Simulation summary

Ba<sub>2</sub>Pt<sub>6</sub>GaSi [R-3m, #166] was studied in r2SCAN, where its mean interband ε2 from 800 to 2500 nm equals 27.
Within r2SCAN, LaRhAs2 [Cmcm] is found to have a mean interband ε2 from 800 to 2500 nm of 25.